{"compound": "fcc Al (110) grown on tetragonal LaCuOSe (100), fit 4", "method": "r2SCAN+rVV10", "remark": "this method failed a lab check: work of separation", "work of separation [J/m²]": 1.61}
{"compound": "Ba3ZnN2O", "space_group": "P4/mmm", "method": "WC", "remark": "doubtful: it includes the strain energy of another functional's geometry", "formation energy [eV per atom]": -1.1}
{"compound": "Ca3NiTiO6", "space_group": "No. 167", "method": "r2SCAN+U", "effective density of valence states at 300 K [per cm³]": 1e+21, "distance to the next valence band of its spin [eV]": 0.00, "distance to the valence top of the other spin [eV]": 0.05}
{"compound": "Ta2MoS6 homobilayer", "method": "r2SCAN+rVV10", "remark": "this method failed a lab check: work of separation", "work of separation [J/m²]": 0.363}
{"compound": "Pnnm CaCl2(100) on I4/mcm BaTe2(112)", "method": "r2SCAN+rVV10", "work of separation [J/m²]": 0.60, "shortest distance across [Å]": 2.95, "interface dipole [eV]": 1.81}
{"compound": "LiHgZn2F8", "space_group": "No. 65", "method": "r2SCAN shifted to the HSE06 gap", "computed onset above band gap [eV]": 0.07, "onset of direct absorption at 10 per μm [eV]": 1.77, "efficiency of an ideal solar cell 0.5 μm thick by direct absorption [%]": 28.3}
{"compound": "DyRh3C", "space_group": "No. 221", "system": "mobile electrons", "method": "HSE06", "Seebeck coefficient at 300 K (doping 1e+18 per cm³) [μV/K]": -6, "Seebeck coefficient at 300 K (doping 1e+19 per cm³) [μV/K]": -6, "Seebeck coefficient at 300 K (doping 1e+20 per cm³) [μV/K]": -7, "Seebeck coefficient at 300 K (doping 1e+21 per cm³) [μV/K]": -8}
{"compound": "BiCo2BP2O10", "space_group": "P21/m", "method": "r2SCAN+U", "bulk over shear modulus": 2.01, "longitudinal sound speed [km/s]": 6.04, "transverse sound speed [km/s]": 3.31, "mean sound speed [km/s]": 3.69, "Debye temperature [K]": 494, "minimum lattice thermal conductivity [W/(m K)]": 1.4}